Simulation summary

MnNb7Se14 (space group P-6) was studied in r2SCAN+rVV10, where its cell volume (Z = 1) equals 503.6 Å³.
Nb3CoRh2 (space group C2/m) was studied in DFT-PBEsol, where its unit-cell volume equals 355.5 Å³ and its number of atoms in the cell equals 24.
Within r2SCAN+SOC, Hg2GeSiBi4 (space group I-4) is found to have a cell volume V of 557.7 Å³, a number of atoms in the cell of 16 and a volume per atom of 34.86 Å³.
Within r2SCAN+rVV10, skutterudite iridium triantimonide is found to have a volume of the unit cell (Z = 8) of 802.9 Å³ and a volume per atom of 25.09 Å³.
Within PBE+D3(BJ), HfZr2VSe8 (space group C2/m) is found to have a cell volume (Z = 2) of 546.5 Å³ and a volume per atom of 22.77 Å³.
LiCuPbN2 (space group P-4m2) was studied in DFT-PBEsol, where its cell volume equals 64.01 Å³ and its number of atoms in the cell equals 5.
CsNaPdSi2 (space group P-6m2) was studied in DFT-r2SCAN, where its unit cell volume (Z = 1) equals 184.8 Å³.
4H-germanium was studied in DFT-HSE06, where its unit-cell volume equals 183.5 Å³ and its number of atoms in the cell equals 8.
Within DFT-r2SCAN, Al4SiGe3P4 (space group Cm) is found to have a volume of the conventional unit cell of 508.5 Å³ and a number of formula units Z of 2.
Within DFT-r2SCAN, GdRuSiH (space group P4/nmm) is found to have a cell volume (Z = 2) of 121.9 Å³ and a volume per atom of 15.24 Å³.
Ti4Ru3Pd (space group Pmmm) was studied in DFT-r2SCAN, where its cell volume V (8 atoms) equals 117.5 Å³.
Ni3BeSi2 (space group P2_12_12_1) was studied in DFT-r2SCAN, where its unit-cell volume (24 atoms) equals 247.9 Å³.